DFT results

Formula; Symmetry; Theory; Remark; Result
Mo2C (111) (Pbcn)/As2Te3 (201) (C2/m); -; r²SCAN+rVV10 with HSE06 band edges; this method failed a lab check: a barrier's change between two metals on one substrate; "n-type SBH 0.46 eV; p-type SBH 0.20 eV"
AgGaTeI2; Cm; hybrid DFT (HSE06); -; computed energy band gap 2.49 eV
B2 ScCu; -; HSEsol; -; formation energy -0.25 eV atom⁻¹
orthorhombic Hf4AlC2; Cmcm; DFT (r2SCAN); -; phonon-limited electrical resistivity at 300 K in the lowest-resistivity direction 20.32 μΩ·cm